Simulation summary

formula & space group & case & theory & remark & result \\
\hline
Rb2SnAs2 & Ibam, no. 72 & at 300 K & r2SCAN+rVV10 & - & lattice thermal conductivity along the a axis 0.68 W m-1 K-1; lattice thermal conductivity along the b axis 0.58 W m-1 K-1; lattice thermal conductivity κl in the c direction 1.4 W m-1 K-1 \\
Sc3ZrN3 & I-43m & - & DFT (r2SCAN) & - & occupation n_3d per Sc atom 1.6; band center ε_3d − EF of occupied Sc states -3.11 eV; occupation n_4d per Zr atom 2.6; band center ε_4d − EF of occupied Zr states -2.74 eV; occupation n_2p per N atom 4.2; band center ε_2p − EF of occupied N states -4.32 eV \\
ZnTe (110) (F-43m) on a SrMg2N2 (10-11) (P-3m1) substrate & - & - & r2SCAN+rVV10 & - & ideal work of separation (W_sep) 0.48 J m-2; smallest cross-interface atomic separation 1.94 angstrom; dipole potential step across the interface 1.68 eV \\
CsAu3S2 & P-3m1, no. 164 & - & r2SCAN + SOC & - & undoped Seebeck coefficient at 900 K in the density-of-states scattering model -503 μV K⁻¹ \\
ordered ZnSn0.5Si0.5P2 & I-4, no. 82 & - & Boltzmann equation in r2SCAN & - & wave-like tunneling fraction of the lattice thermal conductivity at 300 K from the Boltzmann transport equation with r2SCAN 0.28 %; highest-to-lowest directional ratio of lattice thermal conductivity κl at 300 K obtained by solving the BTE with r2SCAN force constants 1.12; κ_lat along the lowest-conductivity axis (T = 300 K, BTE, r²SCAN) 25.67 W m-1 K-1; mean ratio of phonon line width to phonon frequency at 300 K (DFT-BTE, r2SCAN) 0.83 %; κl,avg at T = 300 K (r²SCAN) 27.8 W m-1 K-1 \\
La2CoC & Immm & - & r2SCAN+rVV10 & - & computed 1L band gap 0.00 eV \\
CaHgCl2 & R-3m, no. 166 & - & r2SCAN+rVV10 & - & mean net atomic charge of Ca from Bader analysis 1.59 e; mean net atomic charge of Hg from Bader analysis 0.01 e; mean net atomic charge of Cl from Bader analysis -0.80 e \\
ilmenite-type NaBiO3 & - & - & vdW-DF3-opt2 & - & formation enthalpy -1.29 eV/atom \\
Cs2NaWF6 & Fm-3m, no. 225 & - & DFT (r2SCAN) & - & lowest Γ-point phonon frequency excluding acoustic modes (imaginary reported as negative) 47.55 cm-1 \\
Sc2Fe5GaB2 & P4/mbm, no. 127 & - & DFT (r2SCAN) & - & formation enthalpy -0.23 eV/atom \\
La2FeIr4Ge3 & P-4m2 & - & DFT-PBEsol & not the ground state & volume per atom 18.0 Å^3/atom \\
Ca3AuN & Pm-3m, no. 221 & - & DFT (r2SCAN) & - & mean net atomic charge of Ca from Bader analysis 1.36 e; mean net atomic charge of Au from Bader analysis -2.03 e; mean net atomic charge of N from Bader analysis -2.05 e \\